Simulation summary

1. Cu2WSe4 [I-42m], temperature: 600, bands: hse06, carriers: holes, doping: 19: perturbation theory (r²SCAN) high-frequency dielectric constant used as input to AMSET 6.6
2. stannite Cu2HgSiTe4, temperature: 600, bands: hse06, carriers: holes, doping: 19: perturbation theory (r²SCAN) high-frequency dielectric constant used as input to AMSET 13.9
3. AlSiP [No. 160]: perturbation theory (r²SCAN) high-frequency dielectric constant used as input to AMSET 9.0